First-principles data

Calculations on trigonal ordered Hg0.5Cd0.5S (space group P3m1) with Boltzmann equation in r²SCAN yield a share of the lattice thermal conductivity that is tunnelling between modes at 300 K by the Boltzmann equation in r2SCAN of 5.00 %, a ratio of the lattice thermal conductivity in r2SCAN at 300 K in the best direction to that in the worst of 1.52, a lattice thermal conductivity in r2SCAN at 300 K in the worst direction of 1.34 W/(m K), a mean width of the phonons, as a share of their frequency, in r2SCAN at 300 K of 4.4 % and a mean lattice thermal conductivity at 300 K by the Boltzmann equation in r2SCAN of 1.80 W/(m K).
With r²SCAN+rVV10, we obtain for a neutral Te monovacancy (V_Te) in monoclinic In(TeO3)Cl (space group P21/c) (tellurium-rich environment) a change of net moment of 0.0 μB.
With DD-RSH-CAM, we obtain for monoclinic Al2Si2O7 (space group C2/c) a theoretical band gap of 9.7 eV.
Calculations on RbKHgBr4 (space group P21/m) with r²SCAN+rVV10 yield a formation energy of -1.4 eV/atom.